First-principles data

Rb2SnI2Br4 [I4/mmm, No. 139] by r²SCAN+rVV10 => n-type DOS effective mass 0.30 m_e, effective conduction band density of states (300 K) 4.1e+18 per cm³, E_CB2 − E_CB1 3.77 eV, valence-band hole effective mass 1.2 m_e, mh* (DOS) 3.1 m_e, VB effective density of states at room temperature 1.4e+20 per cm³
Na2Mn2Se3 [C2/c, No. 15] by r²SCAN => n-type DOS effective mass 1.2 m_e, effective conduction band density of states (300 K) 3.1e+19 per cm³, CB1–CB2 separation within the CBM spin channel 0.01 eV, valence-band hole effective mass 2.9 m_e, mh* (DOS) 3.7 m_e, VB effective density of states at room temperature 1.8e+20 per cm³
Cs2NaIrF6 [R-3m, No. 166] by r²SCAN => n-type DOS effective mass 15 m_e, effective conduction band density of states (300 K) 1.5e+21 per cm³, E_CB2 − E_CB1 0.00 eV, valence-band hole effective mass 37 m_e, mh* (DOS) 36 m_e, VB effective density of states at room temperature 5.4e+21 per cm³
Ba3YScS6 [R-3c, No. 167] by r²SCAN+rVV10 => n-type DOS effective mass 5.2 m_e, effective conduction band density of states (300 K) 3e+20 per cm³, E_CB2 − E_CB1 0.27 eV, valence-band hole effective mass 2.7 m_e, mh* (DOS) 4.7 m_e, VB effective density of states at room temperature 2.6e+20 per cm³
BiMgSc2O6 [R3, No. 146] by r²SCAN => n-type DOS effective mass 10 m_e, effective conduction band density of states (300 K) 8.1e+20 per cm³, CB1–CB2 separation within the CBM spin channel 3.46 eV, valence-band hole effective mass 11 m_e, mh* (DOS) 22 m_e, VB effective density of states at room temperature 2.7e+21 per cm³
Rb3CuS2 [R-3c, No. 167] by r²SCAN+rVV10 => n-type DOS effective mass 0.44 m_e, effective conduction band density of states (300 K) 7.3e+18 per cm³, E_CB2 − E_CB1 1.06 eV, valence-band hole effective mass 14 m_e, mh* (DOS) 14 m_e, VB effective density of states at room temperature 1.4e+21 per cm³
Cs3Nb2Br9 [P63/mmc] by r²SCAN+rVV10 => n-type DOS effective mass 12 m_e, effective conduction band density of states (300 K) 9.9e+20 per cm³, CB1–CB2 separation within the CBM spin channel 0.00 eV, valence-band hole effective mass 3.9 m_e, mh* (DOS) 5.3 m_e, VB effective density of states at room temperature 3e+20 per cm³
LiTl(SeO4)2 [C2/m, No. 12] by r²SCAN => n-type DOS effective mass 0.56 m_e, effective conduction band density of states (300 K) 1.1e+19 per cm³, E_CB2 − E_CB1 2.90 eV, valence-band hole effective mass 2.8 m_e, mh* (DOS) 3.9 m_e, VB effective density of states at room temperature 1.9e+20 per cm³
LaSe2 [Pma2, No. 28] by r²SCAN+rVV10 => n-type DOS effective mass 0.42 m_e, effective conduction band density of states (300 K) 6.9e+18 per cm³, E_CB2 − E_CB1 0.62 eV, valence-band hole effective mass 0.22 m_e, mh* (DOS) 2.1 m_e, VB effective density of states at room temperature 7.5e+19 per cm³
Mg(HF2)2 [Fddd, No. 70] by r²SCAN => n-type DOS effective mass 0.53 m_e, effective conduction band density of states (300 K) 9.6e+18 per cm³, E_CB2 − E_CB1 4.56 eV, valence-band hole effective mass 6.5 m_e, mh* (DOS) 9.2 m_e, VB effective density of states at room temperature 7e+20 per cm³
KAuBr2 [R-3m] by r²SCAN+rVV10 => n-type DOS effective mass 0.61 m_e, effective conduction band density of states (300 K) 1.2e+19 per cm³, E_CB2 − E_CB1 2.80 eV, valence-band hole effective mass 2.6 m_e, mh* (DOS) 5.2 m_e, VB effective density of states at room temperature 3e+20 per cm³
Cs2GdScSe4 [P-3m1, No. 164] by r²SCAN+rVV10 => n-type DOS effective mass 1.5 m_e, effective conduction band density of states (300 K) 4.4e+19 per cm³, CB1–CB2 separation within the CBM spin channel 0.00 eV, valence-band hole effective mass 0.95 m_e, mh* (DOS) 2.6 m_e, VB effective density of states at room temperature 1e+20 per cm³
CeS2Br2 [C2/m] by r²SCAN+rVV10 => n-type DOS effective mass 29 m_e, effective conduction band density of states (300 K) 4e+21 per cm³, E_CB2 − E_CB1 0.07 eV, valence-band hole effective mass 5.6 m_e, in-plane hole mass 9.8 m_e, mh* (DOS) 9.9 m_e
K2AgCuCl4 [Imma, No. 74] by r²SCAN+rVV10 => n-type DOS effective mass 0.47 m_e, effective conduction band density of states (300 K) 8.1e+18 per cm³, E_CB2 − E_CB1 1.64 eV, valence-band hole effective mass 27 m_e, mh* (DOS) 20 m_e, VB effective density of states at room temperature 2.3e+21 per cm³
C12H15NO5S [P21, No. 4] by r²SCAN+rVV10 => n-type DOS effective mass 5.6 m_e, effective conduction band density of states (300 K) 3.3e+20 per cm³, E_CB2 − E_CB1 0.10 eV, valence-band hole effective mass 8.0 m_e, mh* (DOS) 5.7 m_e, VB effective density of states at room temperature 3.5e+20 per cm³
Co5(P2O7)4 [P-1, No. 2] by r²SCAN+U => n-type DOS effective mass 13 m_e, effective conduction band density of states (300 K) 1.2e+21 per cm³, CB1–CB2 separation within the CBM spin channel 0.75 eV, mh* (DOS) 15 m_e, VB effective density of states at room temperature 1.4e+21 per cm³, energy offset ΔE to the next same-spin valence band 0.13 eV